Simulation summary

P-421c Pd4S(100) grown on R-3 CaPtF6(01-12) was studied in r2SCAN+rVV10, where its shortest distance across equals 2.24 Å and its interface dipole equals -0.72 eV.
Cmcm TiSi2(021) grown on P21/m HfS3(001) was studied in r2SCAN+rVV10, where its shortest distance across equals 2.23 Å and its interface dipole equals 0.28 eV.
P42/mnm TaO2(100) on P63/mmc WSe2(0001) was studied in r2SCAN+rVV10, where its shortest distance across equals 3.07 Å and its interface dipole equals 0.12 eV.
Pm-3m YAg(110) grown on P42/mnm MgSb2O6(001) was studied in r2SCAN+rVV10, where its shortest distance across equals 2.06 Å and its interface dipole equals -1.72 eV.